Calculated properties

* antiperovskite Ca3SnO [Pm-3m]: r2SCAN meta-GGA energy separation between the two highest valence bands 0.00 eV
* glaserite-type Tl2MoO4 [P-3m1]: r2SCAN meta-GGA energy separation between the two highest valence bands 0.44 eV
* KZn2AcF8 [I-4]: r2SCAN meta-GGA energy separation between the two highest valence bands 0.11 eV
* La3Ga5HfO14 [P321]: r2SCAN meta-GGA energy separation between the two highest valence bands 0.00 eV
* LaY5N6 [C2/m]: r2SCAN meta-GGA energy separation between the two highest valence bands 0.00 eV
* C4H2KN5O6 [P2_1/c, #14]: r2SCAN+rVV10 energy separation between the two highest valence bands 0.00 eV
* K3Pr2PmSe6 [C2/m, #12]: r2SCAN+rVV10 energy separation between the two highest valence bands 0.00 eV
* C12H23BrO3 [P-1, #2]: r2SCAN+rVV10 energy separation between the two highest valence bands 0.00 eV
* KMg2Cd2As3 [R-3m, #166]: r2SCAN+rVV10 energy separation between the two highest valence bands 0.00 eV
* HgHfS2 [P3m1]: r2SCAN+rVV10 energy separation between the two highest valence bands 2.91 eV
* C3H6O2 [P21/c]: r2SCAN+rVV10 energy separation between the two highest valence bands 0.00 eV
* AgRhSe2 [P63/mmc]: r2SCAN meta-GGA energy separation between the two highest valence bands 0.00 eV
* Na4SnSi2Se6 [C2]: r2SCAN meta-GGA energy separation between the two highest valence bands 0.94 eV
* GaP [P42/mnm]: r2SCAN meta-GGA energy separation between the two highest valence bands 0.00 eV
* C9H10ClCuNO3P [P-1]: r2SCAN+rVV10 energy separation between the two highest valence bands 0.02 eV
* Cs3BiV2O8 [P-3m1, #164]: r2SCAN meta-GGA energy separation between the two highest valence bands 0.07 eV
* ZnInAlF6 [Imma, #74]: r2SCAN meta-GGA energy separation between the two highest valence bands 0.15 eV
* LiCa3Si2N5 [C2/c]: r2SCAN meta-GGA energy separation between the two highest valence bands 0.14 eV
* Cs2TlHg2F7 [I4/mmm]: r2SCAN meta-GGA energy separation between the two highest valence bands 0.00 eV
* C14H6Ag2N2O10U [P-1, #2]: r2SCAN+rVV10 energy separation between the two highest valence bands 0.00 eV
* La2HfO5 [Cmcm, #63]: r2SCAN meta-GGA energy separation between the two highest valence bands 0.00 eV
* K6CdBr8 [Fm-3m, #225]: r2SCAN+rVV10 energy separation between the two highest valence bands 0.00 eV
* C13H8BrClFNO [P-1]: r2SCAN+rVV10 energy separation between the two highest valence bands 0.00 eV
* Ba3AsN [Pnma, #62]: r2SCAN+rVV10 energy separation between the two highest valence bands 0.00 eV
* K2CdP2O6 [C2/m, #12]: r2SCAN meta-GGA energy separation between the two highest valence bands 1.02 eV
* Cs2AgI3 [Pnma, #62]: r2SCAN+rVV10 energy separation between the two highest valence bands 0.00 eV
* Ca2B6O11 [P2_1/c, #14]: r2SCAN meta-GGA energy separation between the two highest valence bands 0.00 eV
* Y7O6F9 [C2, #5]: r2SCAN meta-GGA energy separation between the two highest valence bands 0.05 eV
* Rb3AuI2 [Immm, #71]: r2SCAN+rVV10 energy separation between the two highest valence bands 0.61 eV
* C7H8N2OS [P2_1/c, #14]: r2SCAN+rVV10 energy separation between the two highest valence bands 0.00 eV
* CaLuCuSe2S [Cmcm, #63]: r2SCAN meta-GGA energy separation between the two highest valence bands 0.00 eV
* Cs2LiYAt6 [Fm-3m, #225]: r2SCAN+rVV10 energy separation between the two highest valence bands 0.00 eV